DFT results

At the r2SCAN level, Rh4PtZn2Sn [P4/mmm] shows a color coordinate L* of 82, an a* coordinate in CIELAB color space of 0.00, a b* value of 3 and a C* of 3. According to phonons at Γ and the response to a field (r²SCAN), LiCuGa2Te4 [I-4] has a static dielectric constant εs (AMSET input) of 11.1 and a ħω_po of 25 meV. At the r²SCAN+rVV10 level, P63mc GaN(11-20)/R-3 MnTiO3(01-12) shows a W_sep of 2.56 J/m2, a shortest interatomic distance across the interface of 1.89 Å and a dipole potential step across the interface of 0.448 eV. According to r²SCAN+rVV10, NaMgScCl6 [P-31c] has an enthalpy of formation of -2.35 eV per atom. According to LDA, tetragonal Mo2B [I4/mcm] (+0.5% biaxial strain in the (001) plane) has a DOS within ~0.2 eV of EF of 0.731 states/eV per atom. At the r²SCAN+rVV10 level, Na2PaCl6 [P42/mnm] shows a VB1–VB2 splitting in the spin channel of the VBM of 0.00 eV and an energy separation between the spin-up and spin-down valence-band maxima of 2.84 eV. According to r2SCAN, SrCa4P8 [C2/m] has an energy above hull (E_hull) of 7 meV per atom, a cohesive energy of 3.93 eV per atom and a ρ_calc of 2.74 g/cc. According to r²SCAN+rVV10, BiCrO3 [R3c] has a magnetization M of 0.00 μB per atom. In the lab, BiCrO3 (C2/c) shows a saturation moment per atom of 0.01 μB (in a saturating field, approximate weak net moment of antiferromagnet, below 120 K). According to HSE06, Ca2AgUS5 [Cmc21] has a theoretical minimum direct band gap of 1.84 eV. At the r²SCAN+rVV10 level, Cs2RbAsCl6 [Fm-3m] shows a mean atomic volume of 33.5 Å3/atom. At the r2SCAN level, SrCu2Si2 [I4/mmm] shows a reflectance trough wavelength of 470 nm and a dip reflectivity R_dip of 36 %. According to r2SCAN, Ca4Y6ZnGe6 [P-31m] has a ρ_calc of 4.65 g/cc, a cohesive energy of 4.20 eV per atom and a density of states at the Fermi energy of 0.119 per eV per atom. At the optB86b-vdW level, SbF3 [Ama2] shows an enthalpy of formation of -2.40 eV per atom. Measurements on it find a formation enthalpy of -915.5 kJ/mol (orthorhombic, 298 K). According to r2SCAN, KSeF6 [R-3m] has an n-type DOS effective mass of 4.5 m_e, a CB effective density of states at 300 K of 2.4e+20 per cm³, a splitting between the lowest CB and the next like-spin CB of 0.07 eV, a hole mass of 35 m_e, a hole density-of-states effective mass of 17 m_e and an effective density of states at the valence band edge at 300 K of 1.7e+21 per cm³. At the r2SCAN level, K2Pd(CO3)2 [C2/m] shows a CBM effective mass of 0.93 m_e. According to SevenNet-l3i5 (machine-learned potential), ordered Cd0.4Hg0.2Zn0.4Se [R3m] has a single-crystal elastic constant C44 of 13.66 GPa, an isotropic Poisson ratio (VRH) of 0.350, a polycrystalline longitudinal sound velocity of 3.473 km/s, a speed of sound (shear waves, polycrystal) of 1.670 km/s and an elastic-constant Debye temperature TD of 185.1 K.